First-principles data

Be2SeS in I-42d; derived from a search for surface states (r2SCAN) (remark: may differ on a face or cut of like energy); surface band gap as a percentage of the bulk gap at the semi-local level 93 %
RbO₄Cl in I4̄2m, tetragonal, keeping the KO₄Cl lattice; DFT-HSE06; calculated bandgap energy 8.0 eV